DFT results

| Crystal | Space group | Case | Functional | Remark | Migration barrier for interstitial Cu along the easiest path, by HSE06 [eV] |
|---|---|---|---|---|---|
| Ca2Mg2Ta2O9 | P-3c1 | ion: Cu, by: interstitial, directions: 1 | HSE06 (on a learned potential's structures, which DFT didn't relax again where its forces were small, with any size correction from that potential's own relaxations, and in HSE06's lattice) | here with no correction for the supercell's size | 0.39 |